MnNiSi [P63/mmc] (at 1.5 GPa) was studied in r2SCAN meta-GGA (remark: doubtful), where its orbital contribution to the magnetic moment of the most magnetic element equals 0.005 Bohr magnetons.